DFT results

crystal, symmetry, case, theory, remark, result
LaCrO4(OH), P21/c, at 300 K, DFT-r2SCAN, -, frequency below which phonons contribute 50% of κ_L in 100 nm grains 49 cm^-1
ThAu2Si2, I4/mmm, -, DFT-r2SCAN, -, G 51.5 GPa; modulus of elasticity in tension 137 GPa; Poisson's ratio (μ) 0.33; mass density 11.8 g/cm³; bulk modulus under hydrostatic loading 135 GPa; universal anisotropy index (5G_V/G_R + K_V/K_R − 6) 0.71
melt-quenched amorphous GaSiWOx (Ga:Si:W = 51:30:19), -, -, r2SCAN+rVV10, a learned potential made the glass, harmonic vibrational heat capacity per unit mass at 100 K 0.195 kJ/(kg K); harmonic vibrational heat capacity per unit mass at 150 K 0.286 kJ/(kg K); harmonic vibrational heat capacity per unit mass at 200 K 0.357 kJ/(kg K); harmonic vibrational heat capacity per unit mass at 250 K 0.414 kJ/(kg K); harmonic vibrational heat capacity per unit mass at 300 K 0.459 kJ/(kg K); harmonic vibrational heat capacity per unit mass at 400 K 0.523 kJ/(kg K)
orthorhombic Co5Si, "Cmmm, orthorhombic", -, DFT-r2SCAN, -, unscreened Drude plasma energy 5.76 eV; minimum unscreened ħω_p over polarizations 4.85 eV; position of the lowest plasmon resonance 18.16 eV; plasmonic quality factor −ε_1/ε_2 at 633 nm 0.25; solar absorptance of an opaque sample 36 %; visible light transmission (VLT) through a 10 nm film 28 %
monoclinic Mg7Si8O24, "C2/m, monoclinic", negative charge carriers (e⁻), HSE06+SOC, -, largest ratio of power factor to scattering time at 300 K 4.0 ×10¹⁰ W/(m K² s); largest ratio of power factor to scattering time at 600 K 2.9 ×10¹⁰ W/(m K² s); largest ratio of power factor to scattering time at 900 K 2.2 ×10¹⁰ W/(m K² s)
Ba6As2PN, P21/c, "(011) surface, ending in half a plane of Ba over Ba, from the bulk band edges", DFT-HSE06, -, surface ionization potential 3.0 eV
La6Ir2PtAu3, C2/m, -, DFT-r2SCAN, -, volume per atom 28 Å³ per atom
trigonal HgRb6O2, "P-31m, trigonal", -, r2SCAN+rVV10, -, D(E_F) 0.43 per eV per atom
monoclinic TiFrCl3, "C2/m, monoclinic", -, r2SCAN+U+rVV10, -, effective mass of holes in the b direction 14 m_0
cubic TiMg6O8, "Fm-3m, cubic", "vacant O site (Va_O), at (0.23, 0, 0), Wyckoff 24e, for the growth condition that minimizes the defect's E_f", r2SCAN with HSE06 band edges, further charges may be stable, defect formation enthalpy with the Fermi energy at midgap 0.74 eV
tetragonal Zn3Hg3Se4S2, "P-421m, tetragonal", -, r2SCAN+rVV10, -, magnetic moment 0.0 μB/atom
hexagonal InNb4C2O, "P-6m2, hexagonal", "neutral vacant Nb site (Va_Nb) (6-fold site), supercell size: 32 atoms, reference: pure elements", DFT-PBEsol, -, formation enthalpy 1.1 eV
hexagonal GaMn6ZrSi5, "P-6m2, hexagonal", -, SevenNet-l3i5 (machine-learned potential), -, volume per atom 13 Å³ per atom
cubic In2MnO4 (100) surface, "Fd-3m, cubic", -, r2SCAN+U, -, surface formation energy 1.2 J/m^2
NbPdPtAl, P4mm, -, DFT-r2SCAN, -, occupation n_4d per Nb atom 4.2; occupied Nb 4d band centre relative to E_F -2.37 eV; occupation n_4d per Pd atom 9.3; occupied Pd 4d band centre relative to E_F -4.12 eV; occupation n_5d per Pt atom 9.0; occupied Pt 5d band centre relative to E_F -4.52 eV
trigonal BiS, "P-3m1, trigonal", shear strain of +1.2% between the [1-100] and [0001] directions, r2SCAN+D3(BJ), -, average distance from each atom to its closest neighbor 2.818 Å; minimum first-shell coordination distance d_min of Bi 2.730 Å; maximum distance from Bi to its first-shell neighbors 2.999 Å
2H-GaAgO2, -, p-type transport, r2SCAN+SOC, "The undoped crystal's own electrons and holes change the coefficient by 10 μV/K or more up to 10¹⁸ per cm³ at 900 K, and the second set's often at heavier doping and lower temperature too. Those values hang on the gap, and on giving electrons and holes the same relaxation time. r2SCAN usually makes a gap too narrow. HSE06 gives these bands a gap of 2.05 eV", S at carrier concentration 1e+18 cm⁻³ and T = 900 K 634 uV/K; S at carrier concentration 1e+19 cm⁻³ and T = 900 K 655 uV/K; S at carrier concentration 1e+20 cm⁻³ and T = 900 K 459 uV/K; S at carrier concentration 1e+21 cm⁻³ and T = 900 K 260 uV/K
Sn3SbTe4, I4/mmm, -, r2SCAN+rVV10, -, ε′(633 nm) -29; Im(ε) at 633 nm 34
monoclinic Ag5LaBa2S6, "C2/m, monoclinic", "S-site F (F_S), Wyckoff 4i, x = 0.41, y = 0, z = 0.26, growth conditions giving the defect its lowest formation energy", r2SCAN with HSE06 band edges, -, "E_f(q = +1, E_F = E_VBM) 0.35 eV; E_f(q = 0, E_F = E_VBM) 2.19 eV; E_f(q = -1, E_F = E_VBM) 3.27 eV"
delafossite AgInO2, R-3m, -, r2SCAN+D3, -, formation energy per atom -1.3 eV per atom
orthorhombic ZnBiLiO4, "Imma, orthorhombic", -, r2SCAN shifted to the HSE06 gap, -, refractive index n (λ → ∞) 2.01; electronic contribution to the dielectric constant 4.05; index of refraction n for 589 nm light 2.09; Δn (long-wavelength limit) 0.152; Δn(589 nm) 0.161; threshold energy for direct absorption of 1 per micrometer 3.17 eV
cubic UOS, "P213, cubic", -, DFT-r2SCAN, -, calculated smallest direct gap 0.45 eV; calculated E_g (with SOC) 0.28 eV
orthorhombic IrRuGe2, "Pmc21, orthorhombic", -, DFT-PBEsol, -, room-temperature resistivity 59 μΩ·cm
monoclinic Ru2Ca2Si2B, "C2/m, monoclinic", -, DFT-r2SCAN, -, interband ε_2 at 3 eV 11; interband ε_2 at 5 eV 6.7